Calculated properties

crystal & space group & method & E$_{form}$ [eV atom⁻¹] \\
\hline
Ga$_2$AgZr & #123 & LAK & -0.3 \\
Ga$_5$Eu$_3$ & #63 & r2SCAN & -0.6 \\